Calculated properties

Ca2AgN in P-1
functional: r2SCAN
magnetic moment per formula unit: 0.00 μB

Sc2Te2S in R-3m
functional: r2SCAN+rVV10
magnetic moment per formula unit: 0.00 μB

CaIrO3 in R-3
functional: r2SCAN
remark: the magnetic order is undecided
magnetic moment per formula unit: 0.00 μB

Lu$_{3}$Si$_{4}$H$_{2}$ in P$\bar{6}$2m
functional: r2SCAN
magnetic moment per formula unit: 0.00 μB

TiAlGa$_{2}$O$_{6}$ (titanium aluminum gallium oxide) in R3
functional: PBEsol
remark: another spin order may be lower
magnetic moment per formula unit: 0.98 μB

AlRhTe4 in P2/m
functional: r2SCAN+D4
magnetic moment per formula unit: 0.00 μB

NbNF2 in P3121
functional: PBEsol
magnetic moment per formula unit: 0.00 μB

CrZrVTe4 in Cm
functional: r2SCAN
remark: the magnetic order is undecided
magnetic moment per formula unit: 0.00 μB

Ca$_{3}$MoO$_{6}$ (calcium molybdenum oxide) in R$\bar{3}$
functional: r2SCAN+rVV10
magnetic moment per formula unit: 0.00 μB

K$_{2}$ReI$_{6}$ (potassium rhenium iodide) in Fm$\bar{3}$m
functional: r2SCAN
remark: other calculations of this phase find no net moment
magnetic moment per formula unit: 3.00 μB

RhAsSe in Pbca
functional: r2SCAN
magnetic moment per formula unit: 0.00 μB

VMnIrNi in Pmmm
functional: optB86b-vdW
remark: doubtful
magnetic moment per formula unit: 1.73 μB

V-Cu-Zn compound VCu$_{2}$Zn in Imm2
functional: r2SCAN
magnetic moment per formula unit: 0.00 μB

ZnCoVTi$_{2}$Si in Pc
functional: r2SCAN
remark: the magnetic order is undecided
magnetic moment per formula unit: 1.14 μB

CrTaO$_{4}$ (chromium tantalum oxide) in I4$_{1}$md
functional: PBE0
magnetic moment per formula unit: 0.00 μB

Mo$_{3}$Ge$_{2}$Sn in P3m1
functional: HSE06
remark: another spin order may be lower
magnetic moment per formula unit: 2.24 μB